Computed values

DFT-r2SCAN gives Y4Al5Si6 [Cmc21] a unit cell volume of 1186 Å³ and a number of formula units Z of 4.
PET-OMat-S (machine-learned potential) predicts that PtAl [P3m1] has a unit cell volume of 93.19 Å³ and a number of atoms in the cell of 6.